IrSn (P21/c) / HSE12s / unit-cell volume (8 atoms): 138.3 Å³ / volume per atom: 17.28 Å³
Ba2ZnB6O12 (R-3) / GGA-PBE / unit-cell volume (hexagonal axes, Z = 3): 758.2 Å³ / volume per atom: 12.04 Å³
Zr2Co21B6 (Fm-3m) / GGA-PBE / unit-cell volume: 1179 Å³ / number of atoms in the cell: 116
HfNbSnO6 (Imm2) / r²SCAN / unit-cell volume (Z = 2): 192.6 Å³
AuCuInGaTe4 (I-4) / HSE06 / unit-cell volume: 484.9 Å³ / number of atoms in the cell: 16
ScGaO3 (R-3c) / HISS / unit-cell volume (hexagonal axes): 304.1 Å³ / number of formula units Z: 6
ScInSb2 (P2/m) / r2SCAN+rVV10 / unit-cell volume (8 atoms): 232.5 Å³ / volume per atom: 29.06 Å³
AlNb2Mo (Fm-3m) / GGA-PBEsol / unit-cell volume: 262.5 Å³ / number of formula units Z: 4
RbAuC2 (P4/mmm) / vdW-DF-cx / unit-cell volume (Z = 1): 102.7 Å³
NbAl2C3 (P-3m1) / r2SCAN+rVV10 / unit-cell volume: 810.0 Å³ / number of atoms in the cell: 72
Pd7Ni (Fm-3m) / vdW-DF-C09 (remark: doubtful: the run may have ended in a false, metastable or unconverged electronic or spin state) / unit-cell volume (32 atoms): 452.2 Å³ / volume per atom: 14.13 Å³
B1 hafnium(III) nitride / LAK / unit-cell volume (Z = 4): 93.93 Å³
Ta2VN3 (P-6) / MACE-MPA-0 (machine-learned potential) / unit-cell volume (Z = 1): 62.91 Å³ / volume per atom: 10.48 Å³
CaGeF6 (Fm-3m) / PET-MAD-S 1.6+D3(BJ) (machine-learned potential) / unit-cell volume (32 atoms): 525.6 Å³
Y2Ag2In3 (C2/m) / r²SCAN / unit-cell volume: 328.2 Å³ / number of atoms in the cell: 14
Rb2NaCoO4 (I-42m) / GGA-PBE / unit-cell volume: 325.0 Å³ / number of atoms in the cell: 16
Cs2PbF6 (P-3m1) / HSE06 / unit-cell volume (9 atoms): 187.6 Å³
bismuth tin oxide (Bi2Sn2O7) (C2/m) / r2SCAN+D3(BJ)-ATM / unit-cell volume (Z = 2): 379.2 Å³ / volume per atom: 17.23 Å³
Sc4UN5 (I4/mmm) / r²SCAN / unit-cell volume (20 atoms): 242.6 Å³
cubic BaVO3 / r²SCAN / unit-cell volume: 60.95 Å³ / number of formula units Z: 1 / volume per atom: 12.19 Å³
Ca4CTeI2 (C2/m) / GGA-PBE / unit-cell volume (Z = 2): 481.3 Å³
SrCo2O3 (Cmmm) / rigid-ion Morse (force field) (remark: doubtful: it relaxed to a cell whose proportions differ from the given one's by over 8%) / unit-cell volume: 167.2 Å³ / number of formula units Z: 2
Cu2GeO3 (Cmc21) / r2SCAN+U / unit-cell volume: 327.1 Å³ / number of atoms in the cell: 24 / volume per atom: 13.63 Å³
KBiHf2O6 (Amm2) / SevenNet-l3i5 (machine-learned potential) / unit-cell volume: 288.2 Å³ / number of atoms in the cell: 20
Sr3LaCoO6 (R-3c) / PBE+U / unit-cell volume (hexagonal axes, 66 atoms): 972.2 Å³
CaMgSn2O6 (Imm2) / r²SCAN / unit-cell volume (20 atoms): 238.6 Å³ / volume per atom: 11.93 Å³
K2NbO3F (I4mm) / r²SCAN / unit-cell volume: 214.6 Å³ / number of atoms in the cell: 14
Rh7Ga (Fm-3m) / r²SCAN / unit-cell volume (32 atoms): 439.0 Å³
TiVO3 (P21/m) / GGA-PBEsol / unit-cell volume: 100.4 Å³ / number of formula units Z: 2
ScRuIrSi2 (I-4m2) / r²SCAN / unit-cell volume (10 atoms): 156.2 Å³
Hf2GeO2 (P-1) / r²SCAN / unit-cell volume: 1148 Å³ / number of formula units Z: 16 / volume per atom: 14.35 Å³
PdPtBi6 (C2/m) / r2SCAN+rVV10 / unit-cell volume (Z = 4): 953.0 Å³